{"formula": "LaMg2", "sg": "P63/mmc, No. 194", "measured": "LaMg2 (C15, Fd-3m): superconducting temperature 1.05 K", "xc": "r2SCAN", "λ_e-ph": 0.81, "relative contribution of the three lowest phonon branches to λ [%]": 25, "superconducting critical temperature T_c [K]": 3.4, "superconducting Tc from anisotropic theory [K]": 3.5, "T_c^McMillan [K]": 3.6, "T_c^AD [K]": 3.8}